Task: estimate the GFN1-xTB (tight binding) result for SnGe2Si5 [I-42m].
Answer: cell volume V 377.2 Å³ and number of atoms in the cell 16

Task: estimate the PBEsol result for CoNi2Cu [Pmm2].
Answer: cell volume V (4 atoms) 42.46 Å³